DFT results

Q: What does DFT-r2SCAN give for L12 ScIr3 (Pm-3m)?
A: The magnetic moment is 0.00 μB per formula unit.

Q: What does DFT-HSE06 give for LiNiO2 (P21/c)?
A: The net moment is 0.00 μB per formula unit.